Simulation summary

[derived from diffusion Monte Carlo on cohesion (with LDA's fixed nodes) and from the RPA on formation and cohesion (on r²SCAN's orbitals)] orthorhombic BeSiN2 in Pna21: shortfall of the RPA's cohesive energy = 0.23 eV per atom
[derived from diffusion Monte Carlo on cohesion (with LDA's fixed nodes) and from the RPA on formation and cohesion (on r²SCAN's orbitals)] tetragonal Ca5TeS4 in I4/mmm, #139: shortfall of the RPA's cohesive energy = 0.20 eV per atom
[derived from diffusion Monte Carlo on cohesion (with LDA's fixed nodes) and from the RPA on formation and cohesion (on r²SCAN's orbitals)] orthorhombic Ba2CaP2 in Ibam, #72: shortfall of the RPA's cohesive energy = 0.10 eV per atom
[derived from diffusion Monte Carlo on cohesion (with LDA's fixed nodes) and from the RPA on formation and cohesion (on r²SCAN's orbitals)] rhombohedral CaMgTe2 in R-3m, #166: shortfall of the RPA's cohesive energy = 0.27 eV per atom
[derived from diffusion Monte Carlo on cohesion (with LDA's fixed nodes) and from the RPA on formation and cohesion (on r²SCAN's orbitals)] trigonal Mg3Se2S in P-3m1, #164: shortfall of the RPA's cohesive energy = 0.16 eV per atom
[derived from diffusion Monte Carlo on cohesion (with LDA's fixed nodes) and from the RPA on formation and cohesion (on r²SCAN's orbitals)] chalcopyrite BeSiAs2 in I-42d: shortfall of the RPA's cohesive energy = 0.14 eV per atom